a photovoltaic cell's simulation (drift-diffusion from r2SCAN+rVV10 and HSE06, with an input set by hand) run on Rb7K2Pt2C4I5 (space group C2/m), light: sun, lifetime: 1, gap: HSE06, bands: semilocal, hole mobility: 1 (remark: with an input set by hand) finished: power conversion efficiency (PCE) under sunlight = 16.6 %, PV cell open circuit voltage under solar irradiation = 0.83 V, short-circuit photocurrent normalised to incident solar power = 261 mA/W, J–V curve fill factor under solar irradiation = 76 %